Calculated properties

Within r²SCAN, Zn₂RuBaGe [P4/mmm] is found to have an absorption of a small sphere in water (400 to 700 nm) of 10 μm²/μm³ and an absorption of a small sphere in water (700 to 1350 nm) of 3.0 μm²/μm³.
Within r2SCAN + spin-orbit coupling, KSb2 [C2/m] is found to have a valence spin splitting of 0.00 meV, a valence spin splitting coefficient α of 0.00 eV Å, a conduction spin splitting of 0.00 meV and a conduction spin splitting coefficient α of 0.00 eV Å.
MgMnSn4 [I4/mcm] was studied in r²SCAN, where its calculated band gap with spin-orbit coupling equals 0.00 eV.
Mg4ZrPd5 [P4/mmm] was studied in r²SCAN, where its resistivity times mean free path along worst axis equals 15.7 ×10⁻¹⁶ Ω m².
Within GGA-PBEsol, a Br substitutional on I (Br_I) in Li₃ClI₂ [Imm2] (1 in 10) is found to have a substitution energy of -0.57 eV.
Within r²SCAN, TaZr₂La₃N₆ [C2/m] is found to have a volume of 14.2 Å³/atom.
Electrons in AgSnSeF [P4/nmm] was studied in r2SCAN + spin-orbit coupling (remark: The undoped crystal's own electrons and holes change the coefficient by 10 μV/K or more up to 10¹⁸ per cm³ at 900 K, and the second set's often at heavier doping and lower temperature too. Those values hang on the gap, and on giving electrons and holes the same relaxation time. r2SCAN usually makes a gap too narrow. HSE06 gives these bands a gap of 1.60 eV), where its Seebeck coefficient at 900 K (doping 1e+18 per cm³) equals -681 μV/K, its Seebeck coefficient at 900 K (doping 1e+19 per cm³) equals -539 μV/K, its Seebeck coefficient at 900 K (doping 1e+20 per cm³) equals -342 μV/K and its Seebeck coefficient at 900 K (doping 1e+21 per cm³) equals -152 μV/K.
amorphous As₂₁Ge₂₈Se₅₁ was studied in r2SCAN+rVV10 (remark: a learned potential made the glass), where its mean Born charge (As) equals 0.55 e, its mean Born charge (Ge) equals 2.23 e and its mean Born charge (Se) equals -1.45 e.
Cu2ZnGeTe3S [Cm] (+2.4% uniaxial strain along [010]) was studied in GGA-PBEsol, where its lowest optical phonon at the zone centre (negative if imaginary) equals 55.65 cm⁻¹.
Within GGA-PBEsol, PtLi₅ [P6̄2m] is found to have a density of states within about 0.2 eV of the Fermi level of 0.289 states/eV per atom, a shear modulus (Hill average) of 13.61 GPa, a Young's modulus (Hill average) of 35.96 GPa, an elastic constant C11 of 47.20 GPa, an elastic constant C12 of 27.18 GPa and an elastic constant C13 of 19.45 GPa.
Within r²SCAN, CrVB₄ [Immm] is found to have a mean Bader charge (V) of 1.33 e, a mean Bader charge (Cr) of 1.12 e and a mean Bader charge (B) of -0.61 e.
CuTiSi₂ [P4/nmm] was studied in r²SCAN, where its interband ε2 (3 eV) equals 16 and its interband ε2 (5 eV) equals 14.
Al₂Fe [Pnma] was studied in r²SCAN, where its mean Bader basin volume (Fe) equals 21.2 Å³ and its mean Bader basin volume (Al) equals 9.2 Å³.
CoCa₂SbO₆ [P2₁/m] was studied in r2SCAN+U, where its nearest neighbours (Co–O) equals 1.94 Å, its nearest neighbours (Sb–O) equals 1.96 Å and its nearest neighbours (Ca–O) equals 2.32 Å.
IrThSi₃ [I4mm] was studied in r²SCAN, where its phonon energy below which half of the resistivity at 77 K lies equals 11 meV.
Within r²SCAN, OsK₄O₄ [C2/m] is found to have a nearest neighbours (Os–O) of 1.89 Å and a nearest neighbours (K–O) of 2.64 Å.
Within HSE06, a K substitutional on Ba (K_Ba) in Hf₃Ba₂O₈ [C2/m] is found to have a transition level above valence band (+1/-1) of 0.90 eV and a transition level below conduction band (+1/-1) of 4.81 eV.
Within N12, GaAlZn₂La₂ [Cm] is found to have a density of states within about 0.4 eV of the Fermi level of 0.640 states/eV per atom and an energy of mixing from LaZnAl and LaZnGa in the Imm2 structure of 0.870 meV/atom.
Within r²SCAN, Co₃FeSb₁₂ [R3̄] is found to have a calculated band gap with spin-orbit coupling of 0.00 eV.
Within r2SCAN+rVV10, Fm3̄m La (111) grown on Pnma Nb₂C (201) is found to have a work of separation of 3.18 J/m², a shortest distance across of 2.59 Å and a contact potential of -0.478 eV.
V₂Nb₃B₆ [Cmmm] was studied in r²SCAN, where its reflectance (450 nm) equals 49 %, its reflectance (550 nm) equals 51 %, its reflectance (633 nm) equals 54 % and its reflectance (650 nm) equals 54 %.
CdRb₂Cs₂P₂ [R3̄m] was studied in r2SCAN+rVV10 shifted to the HSE06 gap, where its refractive index at long wavelengths equals 2.28, its electronic permittivity equals 5.22, its refractive index at 589 nm equals 2.82, its birefringence at long wavelengths equals 0.461, its birefringence at 589 nm equals 0.873 and its onset of direct absorption at 1 per μm equals 2.10 eV.
NdVAsO [P4/nmm] was studied in r²SCAN, where its volume equals 18.1 Å³/atom.
CuTi₂Zr [Immm] was studied in r²SCAN, where its energy above hull equals 101 meV/atom, its cohesive energy equals 4.73 eV/atom and its density equals 5.98 g/cm³.
Within r²SCAN, a HgMgS₂(010) slab [Cm] (outermost layer HgMgS2, subsurface HgMgS2) is found to have an outer atoms move out from slab middle (Mg) of -0.45 Å.
Within r²SCAN, a neutral As vacancy (V_As) in a sheet of Te₂As₂Se (60-atom cell) is found to have a calculated gap between filled and empty levels of 0.000 eV.
Within r²SCAN, La2CuAl [Imm2] is found to have an interband ε2 (3 eV) of 12 and an interband ε2 (5 eV) of 6.9.
Within r²SCAN, the inner-shell 1s electrons of O atoms in GeSi₇O₁₆ [P3₁21] (reference: IrO2, in space group 136) is found to have a binding energy from the valence band top of 529.38 eV, a binding energy shift of -0.62 eV, an initial state part of the shift of -3.90 eV and a screening part of the shift of 3.28 eV.
Within r²SCAN, Sc₃SbN₂ [P6₃/mmc] is found to have a states at the Fermi level per eV per atom of its element (Sc 3d) of 0.59, a states at the Fermi level per eV per atom of its element (Sb 5s) of 0.016, a states at the Fermi level per eV per atom of its element (Sb 5p) of 0.40 and a states at the Fermi level per eV per atom of its element (N 2p) of 0.045.
Within r²SCAN, tetragonal LaOCl [P4/nmm] is found to have an isochoric specific heat at 298 K of 0.350 J/(g K).
Within r2SCAN+rVV10, Cd₂SrCl₆ [P3̄1m] is found to have an electron density of states mass of 0.42 m_e, an effective density of conduction states at 300 K of 6.8e+18 per cm³, a distance to the next conduction band of 1.05 eV, a hole mass of 3.4 m_e, a hole density of states mass of 5.2 m_e and an effective density of valence states at 300 K of 3e+20 per cm³.
Within r²SCAN, RuNi₂Li₃O₆ [C2/m] is found to have a mean spins with what they induce (Ni) of 1.85 μB and a mean spins with what they induce (Ru) of 2.69 μB.